Calculated properties

r2SCAN+rVV10+SOC run on Pb₄Se₃Te (C2/m) finished: volume of the unit cell (16 atoms) = 479.6 Å³
HSE06+D3 run on bismuth indium telluride (BiInTe₃) (R3m) finished: volume of the unit cell (hexagonal axes) = 493.3 Å³, number of formula units Z = 3
PBE run on Ba₄OSe₃ (Pm3̄m) finished: volume of the unit cell (Z = 1) = 271.3 Å³, volume per atom = 33.91 Å³
r2SCAN run on Eu₂SeTe (Pmmn) finished: volume of the unit cell (8 atoms) = 253.2 Å³
PET-OMAD-S (machine-learned potential) run on cadmium mercury selenide (CdHg₄Se₅) (I4̄) finished: volume of the unit cell = 573.7 Å³, number of formula units Z = 2
r2SCAN run on scandium gallium nitride (Sc₃GaN₄) (P2₁/m) finished: volume of the unit cell = 175.7 Å³, number of formula units Z = 2
PET-OMat-S (machine-learned potential) run on manganese sulfide (Mn₃S₄) (Fd3̄m) (remark: not the ground state) finished: volume of the unit cell (Z = 8) = 1043 Å³, volume per atom = 18.62 Å³
PET-MAD-S 1.6 (machine-learned potential) run on alpha-lithium metaaluminate finished: volume of the unit cell (hexagonal axes, 12 atoms) = 95.38 Å³
r2SCAN run on double perovskite Br₆Cs₂InSb finished: volume of the unit cell = 1591 Å³, number of atoms in the cell = 40
PBEsol run on Ti-Ag compound Ti₂Ag₅ (R3̄m) finished: volume of the unit cell (hexagonal axes, 21 atoms) = 349.7 Å³, volume per atom = 16.65 Å³
r2SCAN run on barium aluminum silicide (Ba₆AlSi₅) (Amm2) finished: volume of the unit cell = 786.2 Å³, number of formula units Z = 2, volume per atom = 32.76 Å³
PBE+D3 run on GeSSe (P3m1) finished: volume of the unit cell (Z = 1) = 64.87 Å³